DFT results

K$_3$HPo (space group Pm-3m, no. 221)
functional: r²SCAN+rVV10
E$_f$: -0.81 eV per atom

orthorhombic perovskite SrNbO$_3$
functional: r2SCAN
E$_f$: -3.10 eV per atom